Calculated properties

compound & symmetry & system & theory & result \\
\hline
La₅Mg₄Ag₄ & No. 87 & - & DFT-r2SCAN & energy above the convex hull 47 meV atom⁻¹; atomisation energy per atom 3.12 eV per atom; DOS at E_F 1.01 per eV per atom; bare Sommerfeld coefficient 30.9 mJ/(mol K²); mass density 5.74 g/cc \\
ZnIn₆Sn & No. 12 & - & DFT-r2SCAN & atomisation energy per atom 2.31 eV per atom; DOS at E_F 0.43 per eV per atom; bare Sommerfeld coefficient 8.16 mJ/(mol K²); mass density 7.11 g/cc; formation energy with SOC 0.078 eV per atom \\
Hf₂VCN₂ & No. 156 & (112̄0)-oriented surface, 6.3 Å thick & PBEsol+DMFT & Sommerfeld constant 7.476 mJ/(mol K²) \\
Sc₃MgRh₄ & No. 166 & - & DFT-r2SCAN & energy above the convex hull 0.0 meV atom⁻¹; atomisation energy per atom 5.42 eV per atom; DOS at E_F 0.30 per eV per atom; bare Sommerfeld coefficient 5.68 mJ/(mol K²); mass density 7.38 g/cc \\
Ti₈C₂N & No. 12 & (001)-oriented surface, 4.5 Å thick & PBEsol+DMFT & Sommerfeld constant 51.31 mJ/(mol K²) \\
LaNiIr & C2/m & - & DFT-r2SCAN & energy above the convex hull 80 meV atom⁻¹; atomisation energy per atom 5.73 eV per atom; DOS at E_F 0.44 per eV per atom; bare Sommerfeld coefficient 3.12 mJ/(mol K²); mass density 11.46 g/cc; formation energy with SOC -0.494 eV per atom \\
RuPt & P4/mmm & +5.4% shear strain between [100] and [001] & PBEsol+DMFT & Sommerfeld constant 7.820 mJ/(mol K²) \\
PtRu₃Al₄ & No. 123 & - & PBEsol+DMFT & Sommerfeld constant 14.216 mJ/(mol K²) \\